First-principles data

formula & space group & case & method & remark & result \\
\hline
In3PO4 & P63 & point defect V_In & r²SCAN with HSE06 band edges & - & ε(0/−) − Ev 0.02 eV; Ec − ε(0/−) 1.17 eV \\
manganese selenite & P21/c & - & r²SCAN+U & - & electron effective mass me* at 3° from a 3.2 m_e; me*[010] 4.0 m_e; me* (3° from c*) 4.5 m_e \\
TiCoGe & P-62m & (11-21) face, outermost layer 2 Ge, subsurface 2 Ti and, on the other side, outermost layer CoGe, subsurface Ti & DFT-r2SCAN & - & mean surface energy γ 1.83 J/m^2; mean tensile surface stress τ (in-plane average) 1.7 N/m \\
La2Pd3AlGe4 & P-4m2 & - & DFT-r2SCAN & - & principal EFG component Vzz at the La site 5.95 ×10²¹ V/m²; ηQ(La) 0.30; unsigned quadrupole coupling constant (QCC) of La 29.6 MHz; highest La NQR frequency 6.30 MHz; principal EFG component Vzz at the Al site -1.34 ×10²¹ V/m²; ηQ(Al) 0.00 \\
La2InAl2 & P4/mbm & - & DFT-r2SCAN & - & imaginary part of the interband dielectric function at 3 eV 11; imaginary part of the interband dielectric function at 5 eV 7.8 \\
Ra3Ga3NbSi2O14 & P321 & - & DFT-r2SCAN & - & average volume per atom 14.8 Å³/atom \\
N57.14Si42.86 glass & - & point defect Ag_i, arithmetic mean over sites & DFT-HSE06 & this method missed its lab check in oxides; a learned potential made the glass; only 1 of 6 sites gave a value & vertical defect level above Ev, charge state +3 to +2 0.01 eV; vertical charge transition level below the CBM, charge +3 to +2 4.47 eV \\
MnCu4C2S2 & P-1 & - & r²SCAN+rVV10 & the magnetic order is undecided & site magnetic moment (max.) 4.07 Bohr magnetons; μ0M 0.00 T; magnitude of the spin polarisation of the Fermi-level density of states 0.00 %; energy of the lowest non-ferromagnetic order relative to the ferromagnetic state -31 meV per magnetic atom \\
La2VIr3P4 & P-4m2 & - & DFT-r2SCAN & - & principal EFG component Vzz at the La site 2.73 ×10²¹ V/m²; ηQ(La) 0.92; unsigned quadrupole coupling constant (QCC) of La 13.6 MHz; highest La NQR frequency 2.65 MHz; principal EFG component Vzz at the V site 1.21 ×10²¹ V/m²; ηQ(V) 0.00 \\
LiLaGeO4 & Pbcn & - & DFT-r2SCAN & - & unsigned quadrupole coupling constant (QCC) of La 39.1 MHz; highest La NQR frequency 8.36 MHz; principal EFG component Vzz at the Ge site -5.38 ×10²¹ V/m²; ηQ(Ge) 0.03; unsigned quadrupole coupling constant (QCC) of Ge 25.5 MHz; highest Ge NQR frequency 4.25 MHz \\
Li2In2SiSe6 & Cc & point defect In_Si & DFT-HSE06 & - & ε(+/−) − Ev 0.73 eV; Ec − ε(+/−) 1.73 eV \\
Cs2Ac2ZrSe6 & C2/m & point defect Zr_Ac & r²SCAN+rVV10 with HSE06 band edges & further charges may be stable & zero-phonon line energy E_ZPL for capture of a hole by the defect with charge 0 2.20 eV; reorganization energy for hole capture by the q = 0 defect 0.32 eV; mean phonon energy ħω for hole capture at q = 0 22 meV; lower limit on the Huang–Rhys factor for hole capture by a center of charge 0 14.6; classical nonradiative hole-trapping barrier (defect charge 0 before capture) 2.75 eV; peak emission energy Eem for hole capture at charge 0 (if radiative) 1.88 eV \\
Sr5Si2P6 & Pbam & - & r²SCAN+rVV10 & - & electron occupation of the 3p subshell per silicon atom 2.5; electron occupation of the 3p subshell per phosphorus atom 4.4; occupied P 3p band center relative to the valence band maximum -2.08 eV \\
Sr3Pt7Ga2 & R-3m & - & DFT-r2SCAN & - & lightness (L*) 82; a* value -2; CIE b* 3; C* 3 \\
RbKAuI & R3m & - & r²SCAN+rVV10 shifted to the HSE06 gap & - & no(589 nm) 2.06; real part of the refractive index for E ∥ c at 589 nm 2.05 \\
MgZn2O3 & Cc & - & DFT-r2SCAN & without LO-TO splitting & top zone-centre optical mode 557 cm⁻¹ \\
Ag2GaAlSe4 & I-4 & Al vacancy, in the growth that favours it most & r²SCAN+rVV10 with HSE06 band edges & - & formation energy (charge +2, Fermi level at VBM) 1.72 eV; formation energy (charge +1, Fermi level at VBM) 1.76 eV; formation energy (charge 0, Fermi level at VBM) 2.03 eV; formation energy (charge -2, Fermi level at VBM) 3.58 eV \\
Cu3TaTe2S2 & Cmm2 & - & r²SCAN + spin-orbit coupling & - & r2SCAN Eg w/ SOC 1.33 eV \\
ThFeAl4 & Pmma & - & the RPA on formation and cohesion (on r²SCAN's orbitals) & - & random-phase-approximation (RPA) formation energy -0.42 eV per atom \\
V6FeRu5 & Immm & - & r²SCAN + spin-orbit coupling & - & magnetocrystalline anisotropy energy per unit volume 0.032 MJ/m³; MCA energy 0.0046 meV per magnetic atom; μ₀M_spin 0.06 T \\
Ti2AuZn3 & Fmmm & - & DFT-r2SCAN & - & net magnetization 0.00 μB/atom \\
La3Mg3Co2 & C2/m & - & DFT-r2SCAN & - & shortest La–Co bond length 2.33 Å; shortest Mg–Co bond length 2.66 Å; shortest La–Mg bond length 3.31 Å \\
Na2Zn2SbAs & P-4m2 & - & DFT-r2SCAN & - & frequency of the lowest Γ-point optical mode (negative values denote imaginary frequencies) 52.08 cm⁻¹ \\
V4CrRu & Cmmm & 99Ru Mössbauer effect & DFT-r2SCAN & - & ruthenium isomer shift referenced to metallic ruthenium 0.31 mm/s; electric quadrupole interaction parameter eQV_zz for ruthenium 0.09 mm/s; principal EFG component Vzz at the Ru site 1.15 ×10²¹ V/m²; ηQ(Ru) 0.99 \\
calcium thiogallate & Fddd & point defect Ni_Ga, Wyck. 32h, x/a = 0.12, y/b = 0.26, z/c = 0.75, allowed chemical potentials that minimize the defect's E_f & r²SCAN with HSE06 band edges & - & defect formation energy E^f for a mid-gap Fermi level 0.65 eV \\
V3Sb(110)/As2Se3(010) interface & - & - & r²SCAN+rVV10 & - & minimum distance across the interface d_min 2.37 Å; interface dipole potential step ΔV -1.26 eV \\
FrLiMgPo2 & I-4m2 & - & r²SCAN+rVV10 & - & principal EFG component Vzz at the Fr site -4.09 ×10²¹ V/m²; ηQ(Fr) 0.00; principal EFG component Vzz at the Li site -0.006 ×10²¹ V/m²; ηQ(Li) 0.00; unsigned quadrupole coupling constant (QCC) of Li 0.0056 MHz; highest Li NQR frequency 0.0028 MHz \\
O60Ga40 glass & - & point defect V_Ga, arithmetic mean over sites & DFT-HSE06 & this method failed its lab check; a learned potential made the glass & effective U for charge state -2 -0.46 eV \\
Sr2Cu12Zn5 & R-3m & - & DFT-r2SCAN & - & optical dielectric constant (real part, 633 nm) -17; dielectric loss factor ε″ at 633 nm wavelength 8.7 \\
BaRh2In5 & Immm & (010) face, 15.6 Å thick film & DFT-PBEsol & - & electron work function 3.66 eV \\
Cu2HgSiS4 & Pmn21 & point defect V_Cu, optimal growth conditions for forming the defect & r²SCAN with HSE06 band edges & - & formation energy (charge 0, Fermi level at VBM) 0.84 eV; formation energy (charge -1, Fermi level at VBM) 0.91 eV \\
CrIr5 & P-62m & - & DFT-HSE06 & - & frequency of the lowest Γ-point optical mode (negative values denote imaginary frequencies) 112.2 cm⁻¹ \\